DFT results

[r2SCAN] Sc3RhO (space group Cmcm): electrons outside the atoms per formula unit = 0.13
[r2SCAN] BiSc5Zn2 (space group I4/mcm): electrons outside the atoms per formula unit = 0.29
[r2SCAN] Be5Fe (space group F-43m): electrons outside the atoms per formula unit = 5.04
[r2SCAN] CaCoLa2Sr (space group P4/mmm): electrons outside the atoms per formula unit = 0.23
[r2SCAN] Ca2Mg2Zn15 (space group R-3m): electrons outside the atoms per formula unit = 0.06
[r2SCAN] NPd2Y6 (space group P21/c): electrons outside the atoms per formula unit = 0.45
[r2SCAN] IrMgNd4 (space group F-43m): electrons outside the atoms per formula unit = 0.04
[r2SCAN] BiFe6La12 (space group Im-3): electrons outside the atoms per formula unit = 0.39
[r2SCAN] Ca6Ni2Sn (space group Immm): electrons outside the atoms per formula unit = 1.01
[r2SCAN] Au4Cs7F (space group C2/m): electrons outside the atoms per formula unit = 0.13
[r2SCAN] Au3Sr7 (space group P63mc): electrons outside the atoms per formula unit = 0.06
[r2SCAN] Ba3SrIn (space group C2/m): electrons outside the atoms per formula unit = 0.02
[r2SCAN] HfNZr (space group P3m1): electrons outside the atoms per formula unit = 0.10
[r2SCAN] Al6AuEu (space group P4/mmm): electrons outside the atoms per formula unit = 0.55
[r2SCAN] Au5Ba12Mg (space group Immm): electrons outside the atoms per formula unit = 0.45
[r2SCAN] CdInLi6 (space group Amm2): electrons outside the atoms per formula unit = 0.02